Within r²SCAN, MgAuIn (F-43m) is found to have a density of 8.31 g/cc, a crystal binding energy relative to isolated atoms of 2.97 eV per atom and a DOS at the Fermi level of 0.38 per eV per atom.
Within r2SCAN+rVV10, ScHf2Po3Te3 (P-31m) is found to have a density of 8.18 g/cc, a crystal binding energy relative to isolated atoms of 4.50 eV per atom and a DOS at the Fermi level of 0.244 per eV per atom.
NiBi3 (Pnma) was studied in r²SCAN, where its density equals 10.31 g/cc, its formation energy with respect to competing phases equals 26 meV/atom, its crystal binding energy relative to isolated atoms equals 2.85 eV per atom and its DOS at the Fermi level equals 0.58 per eV per atom. In the lab, it shows a density of 10.9 g/cm³ (single crystal, X-ray density, X-ray diffraction).
Na4CaIn2 (C2/m) was studied in r²SCAN, where its density equals 2.93 g/cc, its formation energy with respect to competing phases equals 83 meV/atom, its crystal binding energy relative to isolated atoms equals 1.77 eV per atom and its DOS at the Fermi level equals 0.37 per eV per atom.
MnTcI2Cl4 (C2) was studied in r2SCAN+U, where its density equals 3.78 g/cc.
Within r²SCAN, Sr5Cr3Os3O17 (Cm) is found to have a density of 6.81 g/cc, a formation energy with respect to competing phases of 125 meV/atom, a crystal binding energy relative to isolated atoms of 5.51 eV per atom and a DOS at the Fermi level of 0.15 per eV per atom.
TiNbS4 (C2/m) was studied in r2SCAN+rVV10, where its density equals 3.85 g/cc, its formation energy with respect to competing phases equals 24 meV/atom, its crystal binding energy relative to isolated atoms equals 5.35 eV per atom and its DOS at the Fermi level equals 0.39 per eV per atom.
Within r²SCAN, LuIr3B4 (P63/m) is found to have a density of 14.91 g/cc, a formation energy with respect to competing phases of -7 meV/atom, a crystal binding energy relative to isolated atoms of 6.91 eV per atom and a DOS at the Fermi level of 0.10 per eV per atom.
Within PBE, B2 BaTe is found to have a density of 5.76 g/cc, a formation energy with respect to competing phases of 163 meV/atom and a crystal binding energy relative to isolated atoms of 3.81 eV per atom. In the lab, BaTe (Fm-3m) shows a density of 5.13 g/cm³ (298 K) and a cohesive energy of 707 kJ/mol (heats of formation).
Lu5Tl3 (P6_3/mcm) was studied in r²SCAN, where its density equals 11.51 g/cc, its formation energy with respect to competing phases equals -6 meV/atom, its crystal binding energy relative to isolated atoms equals 3.85 eV per atom and its DOS at the Fermi level equals 0.98 per eV per atom.
Within PBE, CrOI (Pmmn) is found to have a density of 4.82 g/cc, a formation energy with respect to competing phases of 139 meV/atom and a crystal binding energy relative to isolated atoms of 4.00 eV per atom.
Within r²SCAN, Hf2ZrV3Al3 (R-3m) is found to have a density of 7.32 g/cc, a crystal binding energy relative to isolated atoms of 5.11 eV per atom and a DOS at the Fermi level of 0.80 per eV per atom.
Zr4Si3Te5 (P-42m) was studied in r2SCAN+D4, where its density equals 6.26 g/cc and its DOS at the Fermi level equals 0.239 per eV per atom.
La2Y4O9 (C2/m) was studied in PBE, where its density equals 5.71 g/cc and its crystal binding energy relative to isolated atoms equals 7.02 eV per atom.
Within r²SCAN, Au4Ti5N4 (R-3m) is found to have a density of 11.01 g/cc, a formation energy with respect to competing phases of 23 meV/atom, a crystal binding energy relative to isolated atoms of 5.62 eV per atom and a DOS at the Fermi level of 0.43 per eV per atom.
Within r²SCAN, SrPdGa (Pnma) is found to have a density of 6.54 g/cc, a crystal binding energy relative to isolated atoms of 3.59 eV per atom and a DOS at the Fermi level of 0.62 per eV per atom.
Within r2SCAN+rVV10, CsRuCl6 (R-3m) is found to have a density of 3.31 g/cc, a formation energy with respect to competing phases of 8 meV/atom and a crystal binding energy relative to isolated atoms of 3.10 eV per atom.
SrZnSnSe4 (I222) was studied in r²SCAN, where its density equals 4.93 g/cc, its formation energy with respect to competing phases equals 26 meV/atom and its crystal binding energy relative to isolated atoms equals 3.46 eV per atom. Measurements on SrZnSnSe4 (orthorhombic) find a density of 5.009 g/cm³ (X-ray density).
Within r²SCAN, ScRu2Sn (Fm-3m) is found to have a density of 9.33 g/cc, a formation energy with respect to competing phases of -46 meV/atom and a DOS at the Fermi level of 0.90 per eV per atom.
Within r²SCAN, LiReOs2 (Fm-3m) is found to have a density of 17.70 g/cc, a formation energy with respect to competing phases of 149 meV/atom, a crystal binding energy relative to isolated atoms of 6.26 eV per atom and a DOS at the Fermi level of 0.26 per eV per atom.
Within PBEsol, W2AlN (P6_3/mmc) is found to have a density of 13.42 g/cc, an average distance from each atom to its closest neighbor of 2.321 Å, a length of lattice vector a of 2.812 Å, a cell parameter along the c axis of 14.77 Å and an average distance from the W site to its 3 nearest neighbors of 2.168 Å.
BaSrHf2O6 (I-42m) was studied in r2SCAN+rVV10, where its density equals 8.03 g/cc, its formation energy with respect to competing phases equals 14 meV/atom and its crystal binding energy relative to isolated atoms equals 7.17 eV per atom.
Within PBE, Be4O(SO4)3 (P-43m) is found to have a density of 1.64 g/cc, a formation energy with respect to competing phases of 58 meV/atom and a crystal binding energy relative to isolated atoms of 5.08 eV per atom.
Within r2SCAN+rVV10, Rb2WS4 (Pnma) is found to have a density of 3.85 g/cc, a formation energy with respect to competing phases of -117 meV/atom and a crystal binding energy relative to isolated atoms of 4.36 eV per atom.